Calculated properties

Calculations on strontium sulfate (SrSO4) [P6_422] with r2SCAN meta-GGA yield a 1D u_rms(Sr) at 298 K of 0.097 angstrom, a 1D u_rms(S) at 298 K of 0.096 angstrom and a 1D u_rms(O) at 298 K of 0.125 angstrom.
With r2SCAN meta-GGA, we obtain for MgYScCo2 [I-4m2] a cell volume per atom of 18.4 Å^3/atom.
With HSE06 hybrid DFT, we obtain for a Na substitutional on Cu complexed with H in an interstitial position (Na_Cu–H_i) in cuprous oxide (Cu2O) [Pn-3m] a magnetic moment (q = +1) of 0 Bohr magnetons and a magnetic moment (q = 0) of 1 Bohr magnetons.
With WC, we obtain for SiSn [Pm-3m] (remark: doubtful: it includes the strain energy of another functional's geometry) an energy relative to the P3m1 phase of 249.2 meV atom⁻¹.